r2SCAN meta-GGA predicts that a (221)-oriented surface of tetragonal Mg$_3$Ni$_2$ (space group P4/mbm, no. 127) (spin-restricted) has a surface formation energy of 1.19 J/m².
r2SCAN meta-GGA predicts that a (221)-oriented surface of full-Heusler ScNi$_2$In (spin-restricted) has a surface formation energy of 1.65 J/m².
r2SCAN+rVV10 gives a (001)-oriented surface of tetragonal LaAgSb$_2$ (space group P4/nmm, no. 129) (terminated by half a plane of Sb over La) a surface formation energy of 1.07 J/m².
DFT (PBEsol) gives the (011) surface of Fe2AsP (space group P21/m) a surface formation energy of 1.65 J/m².
r2SCAN meta-GGA predicts that a (10$\bar{1}$4)-oriented surface of rhombohedral ScIn(BO$_3$)$_2$ (space group R$\bar{3}$, no. 148) has a surface formation energy of 0.94 J/m².
r2SCAN meta-GGA predicts that a (10$\bar{1}$1)-oriented surface of trigonal Ca$_{10}$(AsO$_4$)$_6$(O$_2$) (space group P$\bar{3}$, no. 147) has a surface formation energy of 0.84 J/m².
r2SCAN meta-GGA gives the (211) surface of NaInPb2 (space group P4/mmm) a surface formation energy of 0.38 J/m².
r2SCAN meta-GGA predicts that the (10-1) surface of Sc5S6 (space group C2/m) (ending in Sc5S6 over Sc5S6) has a surface formation energy of 0.62 J/m².